Within r²SCAN, MnCoPdGa (F4̄3m) is found to have a distance to the convex hull of 16 meV/atom, an E_coh per atom of 4.13 eV per atom, a total density of states (TDOS) at E_F of 0.26 per eV per atom, a γ_band of 2.48 mJ/(mol K²) and a crystallographic density D_x of 9.08 g/cm³.